Computed values

## NaRaNiGe in Cmcm
r²SCAN, from the optical spectrum results
free-carrier plasma frequency ωp: 2.71 eV

## W2O2BrCl3 in Cm
r²SCAN+rVV10, from the optical spectrum results
free-carrier plasma frequency ωp: 3.56 eV

## BaNi2Ge in Cmcm
r²SCAN, from the optical spectrum results
free-carrier plasma frequency ωp: 3.42 eV

## B2 ruthenium aluminide, wavelength: 800, thickness: 10
PBEsol, from the optical spectrum results
free-carrier plasma frequency ωp: 7.87 eV

## lanthanum hexaboride (LaB6) in Pm-3m, wavelength: 1550, thickness: 10
r²SCAN, from the optical spectrum results
free-carrier plasma frequency ωp: 5.54 eV
experimental value: plasma energy = 4.3 eV

## SrSb2SeF in P21/m
r²SCAN, from the optical spectrum results
free-carrier plasma frequency ωp: 1.41 eV

## ZrSCl in Cmcm
r²SCAN+rVV10, from the optical spectrum results
free-carrier plasma frequency ωp: 4.01 eV

## HfTe in P4/nmm, wavelength: 633, thickness: 10
r²SCAN+D4, from the optical spectrum results
free-carrier plasma frequency ωp: 2.60 eV

## YThSbTe in P4/mmm
r²SCAN, from the optical spectrum results
free-carrier plasma frequency ωp: 4.93 eV

## RbTcO3 in Pm-3m
r²SCAN, from the optical spectrum results
free-carrier plasma frequency ωp: 3.88 eV

## LiInGa in Cmcm
r²SCAN, from the optical spectrum results
free-carrier plasma frequency ωp: 7.23 eV

## BaCdSbP in P4/nmm
r²SCAN+rVV10, from the optical spectrum results
free-carrier plasma frequency ωp: 4.24 eV